When Fr1 I2 K1 (space group R3̄m) is calculated with hybrid DFT (HSE06), the volume of the unit cell (hexagonal axes) is 645.2 Å³ and the number of formula units Z is 3.
We ran vdW-DF2 on cubanite (CuFe2S3) (space group Pnma) and found that its volume of the unit cell (Z = 4) is 476.9 Å³.
We ran PBEsol+U on Ba1 O3 Ta1 (space group Pm3̄m) and found that its volume of the unit cell (Z = 1) is 67.44 Å³ and its volume per atom is 13.49 Å³.
We ran DFT (r2SCAN) on Se8 Tb6 Th1 (space group Cmcm) and found that its volume of the unit cell is 1504 Å³ and its number of formula units Z is 4.
We ran GFN1-xTB (tight binding) on ZrTi5C6 (space group P-3m1) and found that its volume of the unit cell is 120.7 Å³, its number of formula units Z is 1 and its volume per atom is 10.06 Å³.
We ran r²SCAN+rVV10 on Hf1 S1 Se1 (space group P3m1) and found that its volume of the unit cell is 71.34 Å³, its number of atoms in the cell is 3 and its volume per atom is 23.78 Å³.
When Hf3 Nb1 Rh2 (space group P4/mmm) is calculated with DFT (PBEsol), the volume of the unit cell (6 atoms) is 105.7 Å³ and the volume per atom is 17.61 Å³.
We ran r²SCAN+rVV10 on As2 Te2 W1 (space group P3m1) and found that its volume of the unit cell is 129.9 Å³ and its number of atoms in the cell is 5.
We ran r²SCAN+D3(BJ)-ATM on As1 Nb1 P1 W1 (space group Imm2) and found that its volume of the unit cell (8 atoms) is 126.8 Å³ and its volume per atom is 15.85 Å³.
We ran DFT (r2SCAN) on WRh2Ga (space group I4/mmm) and found that its volume of the unit cell (8 atoms) is 114.2 Å³.
When boron carbide (B₄C) (space group Cm) is calculated with HSE06+D3, the volume of the unit cell (Z = 6) is 210.9 Å³.
When NiAuS2 (space group R-3m) is calculated with DFT (r2SCAN), the volume of the unit cell (hexagonal axes, 12 atoms) is 211.2 Å³ and the volume per atom is 17.60 Å³.
We ran r²SCAN+rVV10 on Mn2 Ni1 Te3 (space group P2₁/m) and found that its volume of the unit cell is 294.8 Å³ and its number of atoms in the cell is 12.
When iron phosphate (FePO₄) (space group Pc) is calculated with r²SCAN+U, the volume of the unit cell is 193.9 Å³, the number of atoms in the cell is 12 and the volume per atom is 16.16 Å³.
When Ta5Pd (space group P-1) is calculated with r²SCAN+SOC, the volume of the unit cell is 104.8 Å³, the number of formula units Z is 1 and the volume per atom is 17.46 Å³.
When Br2 Cl3 Rb5 (space group Immm) is calculated with optB88-vdW, the volume of the unit cell is 755.2 Å³ and the number of formula units Z is 2.
We ran r²SCAN+rVV10 on I8 Mo3 (space group P3̄m1) and found that its volume of the unit cell is 370.3 Å³, its number of atoms in the cell is 11 and its volume per atom is 33.66 Å³.
We ran DFT (PBEsol) on Al3 P2 Sb1 (space group I4̄m2) and found that its volume of the unit cell is 277.4 Å³ and its number of atoms in the cell is 12.
We ran DFT (PBEsol) on As1 Bi1 O6 Ra1 Sr1 (space group R3) and found that its volume of the unit cell (hexagonal axes) is 427.8 Å³, its number of formula units Z is 3 and its volume per atom is 14.26 Å³.
We ran DFT (PBE) on S1 Sn2 Te1 (space group Cm) and found that its volume of the unit cell (8 atoms) is 235.9 Å³.
When Sr2Lu6O11 (space group P1) is calculated with hybrid DFT (HSE06), the volume of the unit cell (Z = 3) is 786.0 Å³ and the volume per atom is 13.79 Å³.
When As3 Be2 N9 Zn4 (space group Cmc2₁) is calculated with hybrid DFT (HSE06), the volume of the unit cell is 755.3 Å³ and the number of atoms in the cell is 72.
We ran DFT (r2SCAN) on Sr3Ca3Ga4P8 (space group C2) and found that its volume of the unit cell (36 atoms) is 852.8 Å³.
When trirutile Cr₂WO₆ is calculated with DFT (r2SCAN), the volume of the unit cell (Z = 2) is 186.1 Å³ and the volume per atom is 10.34 Å³.
When MoPt2-type VNi₂ is calculated with SevenNet-l3i5 (machine-learned potential), the volume of the unit cell is 68.49 Å³ and the number of atoms in the cell is 6.
We ran BEEF-vdW on As2 Cu2 Pb1 Sr1 (space group P3̄m1) and found that its volume of the unit cell (Z = 1) is 137.3 Å³.
When Ge1 Na1 Sb1 (space group P3m1) is calculated with hybrid DFT (HSE06), the volume of the unit cell (3 atoms) is 83.74 Å³ and the volume per atom is 27.91 Å³.
We ran MACE-MPA-0 (machine-learned potential) on Cr1 Ru3 (space group Pm3̄m) and found that its volume of the unit cell is 54.20 Å³, its number of formula units Z is 1 and its volume per atom is 13.55 Å³.
When Co2 Mg5 Ni6 Zn3 (space group R3̄m) is calculated with DFT (r2SCAN), the volume of the unit cell (hexagonal axes) is 614.4 Å³ and the number of atoms in the cell is 48.
When Mg1 Sn1 Zn1 (space group P6₃/mmc) is calculated with r²SCAN+SOC, the volume of the unit cell is 122.6 Å³ and the number of formula units Z is 2.
When Be1 Na2 Si5 (space group I4̄2d) is calculated with DFT (PBE), the volume of the unit cell is 579.5 Å³ and the number of formula units Z is 4.
When O1 Sc1 Si1 (space group R3̄m) is calculated with DFT (LDA), the volume of the unit cell (hexagonal axes, 18 atoms) is 251.1 Å³ and the volume per atom is 13.95 Å³.